| Compound | Symmetry | Method | Result |
|---|---|---|---|
| DyMnCu$_{4}$P$_{3}$ | Pnma | DFT (r2SCAN) | mean Dy Bader volume 15.4 Å3; mean Mn Bader volume 11.1 Å3; mean Cu Bader volume 11.7 Å3; mean P Bader volume 18.2 Å3 |
| BaYAuTe3 | P21/m | r2SCAN+rVV10 | mean Ba Bader volume 28.1 Å3; mean Y Bader volume 16.2 Å3; mean Au Bader volume 24.4 Å3; mean Te Bader volume 42.6 Å3 |
| Y$_{2}$Pt$_{4}$CuSb$_{3}$ | P$\bar{4}$m2 | DFT (r2SCAN) | mean Y Bader volume 16.8 Å3; mean Pt Bader volume 24.1 Å3; mean Cu Bader volume 14.2 Å3; mean Sb Bader volume 20.9 Å3 |
| LaVON | P4/nmm | DFT (r2SCAN) | mean La Bader volume 21.7 Å3; mean V Bader volume 15.5 Å3; mean O Bader volume 14.1 Å3; mean N Bader volume 14.8 Å3 |
| MgHfIrZn | F-43m | DFT (r2SCAN) | mean Mg Bader volume 5.3 Å3; mean Hf Bader volume 13.8 Å3; mean Ir Bader volume 29.4 Å3; mean Zn Bader volume 17.6 Å3 |
| PtP2 | Pnnm | DFT (r2SCAN) | mean Pt Bader volume 17.7 Å3; mean P Bader volume 15.2 Å3 |
| Mg$_{2}$Ir$_{3}$Si | R$\bar{3}$m | DFT (r2SCAN) | mean Mg Bader volume 5.6 Å3; mean Ir Bader volume 23.8 Å3; mean Si Bader volume 10.3 Å3 |
| CaCr2(PO4)2 | P-1 | r2SCAN+U | mean Ca Bader volume 12.1 Å3; mean Cr Bader volume 11.5 Å3; mean P Bader volume 2.8 Å3; mean O Bader volume 14.9 Å3 |
| BaLaPt$_{4}$Ge$_{4}$ | Pm | DFT (r2SCAN) | mean Ba Bader volume 23.4 Å3; mean La Bader volume 21.0 Å3; mean Pt Bader volume 23.3 Å3; mean Ge Bader volume 16.2 Å3 |
| Sc2Co5GaSi2 | P4/mbm | DFT (r2SCAN) | mean Sc Bader volume 10.2 Å3; mean Co Bader volume 14.5 Å3; mean Ga Bader volume 14.5 Å3; mean Si Bader volume 12.1 Å3 |
| CrPaAsO$_{6}$ | P$\bar{3}$1c | r2SCAN+U | mean Cr Bader volume 7.8 Å3; mean Pa Bader volume 15.4 Å3; mean As Bader volume 9.1 Å3; mean O Bader volume 12.0 Å3 |
| InLaMnS3 | P21/m, No. 11 | r2SCAN+rVV10 | mean La Bader volume 20.9 Å3; mean Mn Bader volume 13.1 Å3; mean In Bader volume 29.5 Å3; mean S Bader volume 28.2 Å3 |
| PdAu$_{3}$In | Cmcm | DFT (r2SCAN) | mean Pd Bader volume 16.9 Å3; mean Au Bader volume 18.6 Å3; mean In Bader volume 15.1 Å3 |
| PrLuSe3 | Cmcm | r2SCAN+rVV10 | mean Pr Bader volume 20.3 Å3; mean Lu Bader volume 14.3 Å3; mean Se Bader volume 31.8 Å3 |
| CaAu3Sn2 | C2/m | DFT (r2SCAN) | mean Ca Bader volume 14.3 Å3; mean Au Bader volume 24.5 Å3; mean Sn Bader volume 22.5 Å3 |
| K2ScNpS4 | P2/m | r2SCAN+rVV10 | mean K Bader volume 20.6 Å3; mean Sc Bader volume 10.7 Å3; mean Np Bader volume 20.7 Å3; mean S Bader volume 31.6 Å3 |